DFT results

ZnAu5Sr [I-4m2] by HSE12s+SOC → volume of the conventional unit cell (14 atoms) 276.1 Å³, volume per atom 19.72 Å³
orthorhombic yttrium fluoride [Pnma] by revPBE+D3 → unit cell volume 204.8 Å³, number of atoms in the cell 16
GaInZnTe4 [C2] by r²SCAN → unit cell volume (Z = 2) 453.7 Å³
ZnCo2 [I4/mmm] by r²SCAN → unit cell volume (Z = 2) 69.36 Å³
AlB2-type TiB2 [P6/mmm] by GGA-PBE → unit cell volume 25.68 Å³, number of formula units Z 1
InYAs [P4/nmm] by r²SCAN → volume of the unit cell (6 atoms) 147.7 Å³
In2ZnRbP3 [P42/mmc] by r²SCAN → unit cell volume (14 atoms) 365.3 Å³
Ag2Cu3Sc [R3m] by GGA-PBEsol → volume of the unit cell (hexagonal axes) 264.0 Å³, number of formula units Z 3